{"compound": "Ca5AgZn2", "space_group": "#140", "method": "r²SCAN", "mean Bader charge on calcium atoms [e]": 1.24, "mean Bader charge on silver atoms [e]": -2.57, "mean Bader charge on zinc atoms [e]": -1.79}
{"compound": "Ga2ZrI4Br2", "space_group": "C2/m", "method": "r2SCAN+rVV10", "mean Bader charge on gallium atoms [e]": 0.62, "mean Bader charge on zirconium atoms [e]": 2.10, "mean Bader charge on iodine atoms [e]": -0.52, "mean Bader charge on bromine atoms [e]": -0.64}
{"compound": "NaSr3MoO6", "space_group": "#15", "method": "r2SCAN+U", "mean Bader charge on sodium atoms [e]": 0.86, "mean Bader charge on strontium atoms [e]": 1.59, "mean Bader charge on molybdenum atoms [e]": 2.57, "mean Bader charge on oxygen atoms [e]": -1.37}
{"compound": "TlSnVI6", "space_group": "P312", "method": "r2SCAN+U+rVV10", "mean Bader charge on thallium atoms [e]": 0.61, "mean Bader charge on tin atoms [e]": 1.09, "mean Bader charge on vanadium atoms [e]": 1.28, "mean Bader charge on iodine atoms [e]": -0.50}
{"compound": "LaMg2CrN4", "space_group": "Pmn21", "method": "r²SCAN", "mean Bader charge on lanthanum atoms [e]": 1.88, "mean Bader charge on magnesium atoms [e]": 1.69, "mean Bader charge on chromium atoms [e]": 1.76, "mean Bader charge on nitrogen atoms [e]": -1.75}
{"compound": "MnIn2IO8", "space_group": "Cmmm", "method": "r²SCAN", "mean Bader charge on manganese atoms [e]": 1.86, "mean Bader charge on indium atoms [e]": 2.05, "mean Bader charge on iodine atoms [e]": 3.67, "mean Bader charge on oxygen atoms [e]": -1.20}
{"compound": "Ba2Pt3CuSb4", "space_group": "#115", "method": "r²SCAN", "mean Bader charge on barium atoms [e]": 1.31, "mean Bader charge on platinum atoms [e]": -1.04, "mean Bader charge on copper atoms [e]": -0.01, "mean Bader charge on antimony atoms [e]": 0.13}
{"compound": "Ti3MoPt", "space_group": "Cmcm", "method": "r²SCAN", "mean Bader charge on titanium atoms [e]": 1.02, "mean Bader charge on molybdenum atoms [e]": -0.85, "mean Bader charge on platinum atoms [e]": -2.23}
{"compound": "YAu2Sn", "space_group": "#225", "method": "r²SCAN", "mean Bader charge on yttrium atoms [e]": 1.79, "mean Bader charge on gold atoms [e]": -1.04, "mean Bader charge on tin atoms [e]": 0.28}
{"compound": "Y6ScSe8", "space_group": "#225", "method": "r2SCAN+rVV10", "mean Bader charge on yttrium atoms [e]": 1.76, "mean Bader charge on scandium atoms [e]": 1.67, "mean Bader charge on selenium atoms [e]": -1.53}
{"compound": "L12 CoNi3", "method": "r²SCAN", "mean Bader charge on cobalt atoms [e]": 0.22, "mean Bader charge on nickel atoms [e]": -0.07}
{"compound": "TaNbZn", "space_group": "#65", "method": "r²SCAN", "mean Bader charge on tantalum atoms [e]": 0.19, "mean Bader charge on niobium atoms [e]": 0.48, "mean Bader charge on zinc atoms [e]": -0.66}
{"compound": "La4ScGa5", "space_group": "#123", "method": "r²SCAN", "mean Bader charge on lanthanum atoms [e]": 1.18, "mean Bader charge on scandium atoms [e]": 1.42, "mean Bader charge on gallium atoms [e]": -1.23}
{"compound": "TlCeNiSe3", "space_group": "#11", "method": "r2SCAN+rVV10", "mean Bader charge on thallium atoms [e]": 0.61, "mean Bader charge on cerium atoms [e]": 1.81, "mean Bader charge on nickel atoms [e]": 0.47, "mean Bader charge on selenium atoms [e]": -0.96}
{"compound": "HgVSbCl6", "space_group": "#149", "method": "r2SCAN+U+rVV10", "mean Bader charge on mercury atoms [e]": 0.06, "mean Bader charge on vanadium atoms [e]": 1.75, "mean Bader charge on antimony atoms [e]": 1.71, "mean Bader charge on chlorine atoms [e]": -0.59}
{"compound": "ordered MgSe0.5S0.5", "space_group": "#166", "method": "r²SCAN", "mean Bader charge on magnesium atoms [e]": 1.70, "mean Bader charge on selenium atoms [e]": -1.68, "mean Bader charge on sulfur atoms [e]": -1.72}
{"compound": "Na3Ni(AsO4)(CO3)", "space_group": "#11", "method": "r2SCAN+U", "mean Bader charge on sodium atoms [e]": 0.89, "mean Bader charge on nickel atoms [e]": 1.38, "mean Bader charge on carbon atoms [e]": 2.34, "mean Bader charge on arsenic atoms [e]": 2.80, "mean Bader charge on oxygen atoms [e]": -1.31}
{"compound": "AlGeBr5", "space_group": "#9", "method": "r2SCAN+rVV10", "mean Bader charge on aluminum atoms [e]": 2.35, "mean Bader charge on germanium atoms [e]": 1.02, "mean Bader charge on bromine atoms [e]": -0.67}
{"compound": "Y2CoNi3P4", "space_group": "#115", "method": "r²SCAN", "mean Bader charge on yttrium atoms [e]": 1.76, "mean Bader charge on cobalt atoms [e]": 0.05, "mean Bader charge on nickel atoms [e]": -0.15, "mean Bader charge on phosphorus atoms [e]": -0.78}
{"compound": "ScRuRhGa", "space_group": "Pmmm", "method": "r²SCAN", "mean Bader charge on scandium atoms [e]": 1.54, "mean Bader charge on ruthenium atoms [e]": -0.87, "mean Bader charge on rhodium atoms [e]": -0.96, "mean Bader charge on gallium atoms [e]": 0.28}
{"compound": "Ba2Zn6Ga3", "space_group": "#189", "method": "r²SCAN", "mean Bader charge on barium atoms [e]": 1.21, "mean Bader charge on zinc atoms [e]": -0.14, "mean Bader charge on gallium atoms [e]": -0.53}
{"compound": "Y8GaGe5", "space_group": "I-4", "method": "r²SCAN", "mean Bader charge on yttrium atoms [e]": 1.59, "mean Bader charge on gallium atoms [e]": -2.04, "mean Bader charge on germanium atoms [e]": -2.14}
{"compound": "YbC6", "space_group": "#194", "method": "r²SCAN", "mean Bader charge on ytterbium atoms [e]": 1.38, "mean Bader charge on carbon atoms [e]": -0.23}
{"compound": "K3Dy2HoS6", "space_group": "#12", "method": "r2SCAN+rVV10", "mean Bader charge on potassium atoms [e]": 0.80, "mean Bader charge on dysprosium atoms [e]": 1.97, "mean Bader charge on holmium atoms [e]": 1.97, "mean Bader charge on sulfur atoms [e]": -1.39}
{"compound": "GdBiO3", "space_group": "#8", "method": "r²SCAN", "mean Bader charge on gadolinium atoms [e]": 2.16, "mean Bader charge on bismuth atoms [e]": 1.79, "mean Bader charge on oxygen atoms [e]": -1.32}
{"compound": "ordered K1.5Na0.5AgP", "space_group": "#6", "method": "r2SCAN+rVV10", "mean Bader charge on potassium atoms [e]": 0.74, "mean Bader charge on sodium atoms [e]": 0.81, "mean Bader charge on silver atoms [e]": -0.23, "mean Bader charge on phosphorus atoms [e]": -1.29}
{"compound": "Zr2NiGeSi", "space_group": "#12", "method": "r²SCAN", "mean Bader charge on zirconium atoms [e]": 1.44, "mean Bader charge on nickel atoms [e]": -0.79, "mean Bader charge on germanium atoms [e]": -1.42, "mean Bader charge on silicon atoms [e]": -0.67}
{"compound": "CaGd2O4", "space_group": "Cmcm", "method": "r²SCAN", "mean Bader charge on calcium atoms [e]": 1.59, "mean Bader charge on gadolinium atoms [e]": 2.07, "mean Bader charge on oxygen atoms [e]": -1.43}
{"compound": "Ti2Be17", "space_group": "P63/mmc", "method": "r²SCAN", "mean Bader charge on titanium atoms [e]": 1.31}
{"compound": "BaMg5Bi4", "space_group": "P-3m1", "method": "r2SCAN+rVV10", "mean Bader charge on barium atoms [e]": 1.29, "mean Bader charge on magnesium atoms [e]": 1.52, "mean Bader charge on bismuth atoms [e]": -2.23}
{"compound": "Rh6B2P", "space_group": "C2/m", "method": "r²SCAN", "mean Bader charge on rhodium atoms [e]": -0.10, "mean Bader charge on boron atoms [e]": 0.19, "mean Bader charge on phosphorus atoms [e]": 0.24}
{"compound": "ScMgZr4", "space_group": "#11", "method": "r²SCAN", "mean Bader charge on scandium atoms [e]": 1.13, "mean Bader charge on magnesium atoms [e]": 1.15, "mean Bader charge on zirconium atoms [e]": -0.57}